{"compound": "tin(II) oxide", "space_group": "Pbcm", "system": "holes", "method": "r2SCAN + spin-orbit coupling", "highest power factor over relaxation time (300 K) [×10¹⁰ W/(m K² s)]": 23, "highest power factor over relaxation time (600 K) [×10¹⁰ W/(m K² s)]": 51, "highest power factor over relaxation time (900 K) [×10¹⁰ W/(m K² s)]": 72}
{"compound": "AgAu intermetallic", "space_group": "P4/nmm", "method": "HSE03+SOC", "density of states within about 0.2 eV of the Fermi level [states/eV per atom]": 0.267}
{"compound": "mixed-valence perovskite AuCsCl3", "method": "r2SCAN0", "calculated band gap [eV]": 2.5}
{"compound": "BaTi2Ir2 intermetallic", "space_group": "I4/mmm", "method": "r2SCAN", "net magnetic moment [μB per atom]": 0.0}
{"compound": "aluminum titanium oxide (Al4TiO8)", "space_group": "C2/m", "system": "absolute temperature 600 K", "method": "r2SCAN", "lattice thermal conductivity (a) [W/(m K)]": 5.3, "lattice thermal conductivity (b) [W/(m K)]": 14, "lattice thermal conductivity (c) [W/(m K)]": 6.6}
{"compound": "Nb2MnAl3 intermetallic", "space_group": "P6_3/mmc", "method": "r2SCAN", "shear modulus [GPa]": 107, "Young's modulus [GPa]": 259, "Poisson ratio": 0.21, "density [g/cm³]": 5.73, "hydrostatic bulk modulus [GPa]": 147, "universal anisotropy index": 0.01}
{"compound": "InGaAl5P7", "space_group": "R3m", "method": "LDA", "calculated band gap [eV]": 1.0}
{"compound": "Ca3Pd2Sn7 intermetallic", "space_group": "Cmmm", "method": "r2SCAN", "field gradient Vzz (Pd) [×10²¹ V/m²]": -2.06, "field gradient's asymmetry (Pd)": 0.14, "quadrupole coupling size (Pd) [MHz]": 32.9, "highest NQR line (Pd) [MHz]": 9.84}
{"compound": "YAg3Co4O12", "space_group": "Im-3", "method": "r2SCAN+U", "volume [Å³ per atom]": 10}
{"compound": "CeGdAs", "space_group": "I4/mmm", "method": "r2SCAN", "mean interband ε2 from 800 to 2500 nm": 29}
{"compound": "Pt2VS2Se4", "space_group": "P-3m1", "system": "ferromagnetic order", "method": "rev-vdW-DF2", "formation energy [eV per atom]": -0.5}
{"compound": "LiMgInMo3O12", "space_group": "P-1", "method": "r2SCAN", "volume [Å³ per atom]": 15}
{"compound": "palladium copper telluride (Pd8Cu2Te)", "space_group": "C2/m", "method": "r2SCAN", "states at the Fermi level [per eV per atom]": 0.51}
{"compound": "HgAgSI", "space_group": "P2_12_12_1", "method": "r2SCAN+rVV10", "isochoric specific heat at 298 K [J/(g K)]": 0.204}
{"compound": "Be2STe", "space_group": "I-42d", "method": "MACE-MPA-0 (machine-learned potential)", "formation energy [eV per atom]": -0.6}
{"compound": "SrHI3O9", "space_group": "P2_1/c", "method": "r2SCAN+D4", "formation energy [eV per atom]": -1.0}
{"compound": "Cu2SnCl6", "space_group": "R3", "system": "Ag substituting for Cu (site 2 of 2), 1 in 8", "method": "HSE06+D3(BJ)", "calculated gap between filled and empty levels [eV]": 2.260}
{"compound": "B2 uranium monoantimonide", "method": "r2SCAN+rVV10", "calculated band gap [eV]": 0.0, "measured": "USb (NaCl type, Fm-3m): band gap 0 eV (metallic, no gap)"}
{"compound": "SrPdGa4", "space_group": "Cmcm", "method": "r2SCAN", "remark": "metallic, and in good metals electrons carry most of the heat", "bulk over shear modulus": 1.83, "longitudinal sound speed [km/s]": 4.12, "transverse sound speed [km/s]": 2.31, "mean sound speed [km/s]": 2.57, "Debye temperature [K]": 284, "minimum lattice thermal conductivity [W/(m K)]": 0.67}
{"compound": "cobalt chromium oxide (CoCrO3)", "space_group": "R-3", "system": "temperature: 300", "method": "Boltzmann equation in r2SCAN", "remark": "without scattering by spins", "mean lattice thermal conductivity at 300 K by the Boltzmann equation in r2SCAN [W/(m K)]": 58.03, "lattice thermal conductivity in r2SCAN at 300 K in the worst direction [W/(m K)]": 55.0, "ratio of the best direction's lattice thermal conductivity to the worst's at 300 K by the Boltzmann equation in r2SCAN": 1.17}
{"compound": "MgZnSi2P4O16", "space_group": "C2/m", "method": "WC", "calculated smallest direct gap [eV]": 4.621}
{"compound": "Ca2BN2Cl", "space_group": "R-3m", "method": "r2SCAN shifted to the HSE06 gap", "onset of direct absorption at 1 per μm [eV]": 5.24, "calculated onset above band gap [eV]": 1.00, "onset of direct absorption at 10 per μm [eV]": 5.71, "direct absorption at 589 nm [per μm]": 0.00, "efficiency of an ideal solar cell 0.5 μm thick by direct absorption [%]": 0.0}
{"compound": "Heusler Fe2MnSi", "method": "PBEsol", "formation energy [eV per atom]": -0.4}
{"compound": "Sc8Si4TeSe3", "space_group": "R-3m", "method": "HSE06", "calculated band gap [eV]": 0.0}